Y₃Sc₂AlN₆ (C2/m, no. 12), neutral antisite scandium on the yttrium sublattice (Sc_{Y}) (site 2 of 2), 36 atoms/cell / HSE / computed widest DOS gap near the Fermi level EF: 1.256 eV / computed energy gap between occupied and unoccupied states: 1.256 eV
Rb₂ReBr₆ (Fm3̄m, no. 225), neutral interstitial rhenium (Reᵢ), 36 atoms/cell / r²SCAN (remark: not the ground state) / computed widest DOS gap near the Fermi level EF: 1.338 eV / computed energy gap between occupied and unoccupied states: 0.093 eV
CaMg₂MnSe₄ (Fmmm, no. 69), substitutional phosphorus on the selenium site (P_{Se}) (next to 1 Ca, 4 Mg and 1 Mn), 1 out of 16 / r²SCAN / computed widest DOS gap near the Fermi level EF: 1.235 eV / computed energy gap between occupied and unoccupied states: 0.235 eV
KLaGeSe₄ (P2₁, no. 4), neutral missing lanthanum atom (v_{La}), 28 atoms/cell / HSE / computed widest DOS gap near the Fermi level EF: 2.226 eV / computed energy gap between occupied and unoccupied states: 0.000 eV
Mg₂STe (R3m, no. 160), neutral missing magnesium atom (v_{Mg}) (next to 3 S and 1 Te), 64 atoms/cell / GGA-PBEsol / computed widest DOS gap near the Fermi level EF: 1.617 eV / computed energy gap between occupied and unoccupied states: 0.000 eV
Y₃Sc₂Al₂N₇ (C2/m, no. 12) / HSE / computed widest DOS gap near the Fermi level EF: 1.074 eV / computed energy gap between occupied and unoccupied states: 1.074 eV
TaMoSe3Te, Cr substituting for Mo (next to 3 Se and 3 Te) in a sheet, 1 in 6 / HSE / computed widest DOS gap near the Fermi level EF: 0.465 eV / computed energy gap between occupied and unoccupied states: 0.465 eV / net spin magnetic moment per cell: 0.000 Bohr magnetons / largest local spin magnetic moment μ_spin: 2.897 Bohr magnetons
InGaSSe (Pmn2₁, no. 31), neutral missing gallium atom (v_{Ga}), 32 atoms/cell / HSE / computed widest DOS gap near the Fermi level EF: 0.901 eV / computed energy gap between occupied and unoccupied states: 0.000 eV
AgCd₂AlSe₄ (I4̄2m, no. 121) / HSEsol / computed widest DOS gap near the Fermi level EF: 1.708 eV / computed energy gap between occupied and unoccupied states: 1.708 eV
Na₄TiO₄ (P1̄, no. 2), neutral missing sodium atom (v_{Na}) (site 2 of 4), 36 atoms/cell / WC / computed widest DOS gap near the Fermi level EF: 3.479 eV / computed energy gap between occupied and unoccupied states: 0.000 eV
Ag₃VS₃Se (R3m, no. 160), neutral interstitial silver (Agᵢ), 32 atoms/cell / HSE (remark: doubtful) / computed widest DOS gap near the Fermi level EF: 1.370 eV
Sc4Al3N7 (C2/m), Ge substituting for Al (site 1 of 2), 1 in 9 / r²SCAN+SOC / computed widest DOS gap near the Fermi level EF: 1.113 eV / computed energy gap between occupied and unoccupied states: 0.000 eV
MgHgO₂ (R3̄m, no. 166) / HSE / computed widest DOS gap near the Fermi level EF: 3.581 eV / computed energy gap between occupied and unoccupied states: 3.581 eV
In₃Ga₅P₇As (Pmm2, no. 25), substitutional lead on the gallium site (Pb_{Ga}) (site 4 of 5), 1 out of 10 / rev-vdW-DF2 / computed widest DOS gap near the Fermi level EF: 0.285 eV / computed energy gap between occupied and unoccupied states: 0.000 eV
chalcopyrite ZnSnP₂ / HISS / computed widest DOS gap near the Fermi level EF: 2.230 eV / computed energy gap between occupied and unoccupied states: 2.230 eV [experiment: band gap 1.66 eV (298 K, direct)]
AgBS₂ (R3c, no. 161), substitutional antimony on the sulfur site (Sb_{S}) (4-fold site), 1 out of 12 / DFT-LDA / computed widest DOS gap near the Fermi level EF: 1.160 eV / computed energy gap between occupied and unoccupied states: 0.000 eV
SrN6 (Fddd), S substituting for N (3-fold site), 1 in 36 / DD-RSH-CAM / computed widest DOS gap near the Fermi level EF: 5.003 eV / computed energy gap between occupied and unoccupied states: 5.003 eV / net spin magnetic moment per cell: 1 Bohr magnetons / largest local spin magnetic moment μ_spin: 0.230 Bohr magnetons
LiLa₂FeO₆ (R3̄, no. 148), substitutional gold on the lithium site (Au_{Li}), 1 out of 4 / HISS (remark: not the ground state; doubtful) / computed widest DOS gap near the Fermi level EF: 2.682 eV
Ga₄VO₈ (C2/m, no. 12) / GW (G0W0@r²SCAN) (remark: doubtful) / computed widest DOS gap near the Fermi level EF: 2.384 eV
Mo₂SSe₂Te (Cm, no. 8), substitutional bismuth on the tellurium site (Bi_{Te}) (site 2 of 2), 1 out of 4 / HSE06+D3(BJ) / computed widest DOS gap near the Fermi level EF: 0.655 eV / computed energy gap between occupied and unoccupied states: 0.000 eV
K₂HgGeI₆ (R3, no. 146), substitutional chlorine on the iodine site (Cl_{I}) (next to 1 Ge), 1 out of 24 / HSE / computed widest DOS gap near the Fermi level EF: 2.873 eV / computed energy gap between occupied and unoccupied states: 2.873 eV
Sr7H12Cl2 (P-6), Na substituting for Sr (3-fold site), 1 in 14 / DFT-LDA / computed widest DOS gap near the Fermi level EF: 3.630 eV / computed energy gap between occupied and unoccupied states: 0.000 eV
β-Ga₂O₃ (C2/m, no. 12) / SCAN+rVV10 / computed widest DOS gap near the Fermi level EF: 2.869 eV / computed energy gap between occupied and unoccupied states: 2.869 eV [experiment: band gap 4.9 eV (direct)]
LiBaP (P6̄m2, no. 187), neutral missing lithium atom (v_{Li}), 54 atoms/cell / r²SCAN (remark: doubtful: the moment doesn't fit the electron count, so bands are partly filled on this k-mesh) / computed widest DOS gap near the Fermi level EF: 1.099 eV / computed energy gap between occupied and unoccupied states: 0.000 eV